First-principles data

Ca1 Cl4 Ge1 in No. 5 by r²SCAN+rVV10 -> energy above hull 52 meV/atom, cohesive energy 3.75 eV/atom, density 2.61 g/cm³
Cl5 Li2 Y1 in No. 63 by r²SCAN+rVV10 -> energy above hull 70 meV/atom, cohesive energy 4.11 eV/atom, density 2.34 g/cm³
HgSe2·2NH3 in No. 2 by r²SCAN+rVV10 -> energy above hull 55 meV/atom, cohesive energy 2.97 eV/atom, density 4.51 g/cm³, formation energy with spin-orbit coupling -0.262 eV/atom
Cl2 Na1 O2 U1 in No. 38 by r²SCAN+U -> energy above hull 32 meV/atom, density 4.24 g/cm³
Cl6 Fe1 K3 Na1 in No. 12 by r²SCAN+U+rVV10 -> energy above hull 70 meV/atom, density 2.20 g/cm³ [experimental value: Cl6 Fe1 K3 Na1 (rinneite, R-3c): density = 2.3 g/cm³]
Cs1 I6 In2 Sc1 in No. 146 by r²SCAN+rVV10 -> energy above hull 89 meV/atom, cohesive energy 2.98 eV/atom, density 4.28 g/cm³, formation energy with spin-orbit coupling -1.058 eV/atom
As2 Cu1 La1 Zn1 in No. 156 by r2SCAN -> energy above hull 2 meV/atom, cohesive energy 3.86 eV/atom, density 6.56 g/cm³
Ce1 Cl2 S2 in No. 12 by r²SCAN+rVV10 -> energy above hull 82 meV/atom, cohesive energy 4.43 eV/atom, density 3.40 g/cm³
NaAgO in I4/mmm by r2SCAN -> energy above hull 0.0 meV/atom, cohesive energy 3.17 eV/atom, density 4.77 g/cm³
O12 Rb2 V1 W3 in No. 12 by r²SCAN+U -> energy above hull 14 meV/atom, density 6.05 g/cm³
F7 K2 W1 in No. 15 by r²SCAN+U -> energy above hull 31 meV/atom, density 3.99 g/cm³
Gd4 S12 Si3 in No. 161 by r2SCAN -> energy above hull 15 meV/atom, cohesive energy 5.06 eV/atom, density 4.48 g/cm³ [experimental value: Gd4 S12 Si3 (monoclinic, P21/c): density = 4.185 g/cm³ (single crystal, calculated from X-ray cell)]
Cl6 Cs2 Na1 Pu1 in No. 87 by r²SCAN+U -> energy above hull 0.0 meV/atom, density 3.82 g/cm³
half-Heusler YbPtBi by r²SCAN+rVV10 -> energy above hull 0.0 meV/atom, cohesive energy 4.59 eV/atom, density 12.91 g/cm³, formation energy with spin-orbit coupling -0.933 eV/atom
Co1 Te4 Y5 in No. 87 by r²SCAN+rVV10 -> energy above hull 41 meV/atom, cohesive energy 4.96 eV/atom, density 5.94 g/cm³, formation energy with spin-orbit coupling -1.279 eV/atom
BaMgTiF7 in P21/c by r²SCAN+U -> energy above hull 1 meV/atom, density 4.28 g/cm³